Computed values

With r2SCAN+rVV10, we obtain for Sc2Te3 (scandium sesquitelluride) [P2_1/m] an average on-site force constant of Sc of 103 N/m and an average on-site force constant of Te of 91 N/m.
With PET-OMAD-S (machine-learned potential), we obtain for yttrium silver selenide (YAgSe2) [C2] a lowest ω_opt(Γ) (< 0 if imaginary) of 49.21 cm⁻¹.
With r2SCAN+rVV10 with HSE06 band edges, we obtain for a substitutional nitrogen impurity at the oxygen site in ScOCl (scandium oxide chloride) [Pmmn] a triple donor level (+3/+2) below Ec of 5.86 eV, a transition level (+2/0) above Ev of 1.23 eV, a transition level (+2/0) below Ec of 4.77 eV, an acceptor ionization energy (0/−1) of 1.77 eV and an acceptor level (0/−1) below Ec of 4.22 eV.
With MACE-MPA-0 (machine-learned potential), we obtain for vanadium titanium carbide (V3TiC4) [Cmmm] a lowest ω_opt(Γ) (< 0 if imaginary) of 157.8 cm⁻¹.
Calculations on Ba2YCu2F11 [P32] with hybrid DFT (HSE06) yield a maximum magnitude of the atomic-sphere moment μ(Cu) of 0.82 μ_B.
Calculations on Fm-3m Au(111) on P42/nmc ZrO2(001) with r2SCAN+rVV10 yield a shortest interfacial contact distance of 2.41 Å and an interfacial dipole of 0.560 eV.
Calculations on Sr6MgFe2WO14 [C2] with r2SCAN+U (remark: the crystal is unstable) yield an O2 release energy of 0.96 eV per molecule.
With DFT (r2SCAN), we obtain for Ba3Al2ZrO8 [P-3m1] a bulk modulus B of 110 GPa.
With r2SCAN+rVV10, we obtain for cesium actinium neptunium selenide (Cs2AcNpSe4) [P2/m] an E_f of -1.9 eV per atom.
With DFT (r2SCAN), we obtain for lanthanum nickel boride (La4NiB14) [P4/mnc] a reflectance at 450 nm of 34 %, a reflectance at 550 nm of 38 %, a reflectance at 633 nm of 42 % and a reflectance at 650 nm of 43 %.
With DFT (r2SCAN), we obtain for indium carbide (In13C2) [R-3m] a ρ of 5.906 g/cm3, a mean nearest-neighbour distance of 2.400 Å, a unit-cell edge length a of 8.511 Å, a lattice parameter c of 20.40 Å and an average distance from the In site to its first coordination shell of 2.900 Å.
With DFT (r2SCAN), we obtain for Tl3In(AsO4)2 [C2/m] an average volume per atom of 16 Å^3/atom.
With DFT (r2SCAN), we obtain for BaPtZn2Ge [I4mm] a bare plasma frequency ωpl of 4.39 eV, a Fermi velocity vF (rms) of 6.45 ×10⁵ m/s, a product of electrical resistivity ρ and carrier mean free path λ of 18.6 ×10⁻¹⁶ Ω m², a lowest free-carrier plasma energy of 4.04 eV, a plasma frequency along the direction where it is highest of 5.03 eV and a figure of merit ρλ along the optimal transport axis of 18.6 ×10⁻¹⁶ Ω m².
With DFT (r2SCAN), we obtain for intermetallic Sr2PtGa [P2_1/m] a magnetisation μ0M of 0.031 T and a spin polarization at EF of -7 %.
Calculations on fcc indium metal with PET-OMAD-S (machine-learned potential) (remark: doubtful) yield a structural energy difference relative to the I4/mmm form of 0.040 meV atom⁻¹.
Calculations on ordered Cd0.2Zn0.8Te0.8Se0.2 [Imm2] with r2SCAN with spin–orbit coupling yield an intrinsic σ/τ at 900 K of 0.00078 ×10¹⁸ per Ω m s.